r²SCAN, against HSE06's band edges run on ordered Mg0.75Cd0.25S (P-43m), Li substitutional on Mg (Li_Mg) finished: acceptor charge transition level referenced to the VBM = 1.11 eV, deepest defect level measured from the nearest band edge = 1.11 eV, defect PL peak position = 1.79 eV, classical capture barrier height in the configuration coordinate diagram = 0.93 eV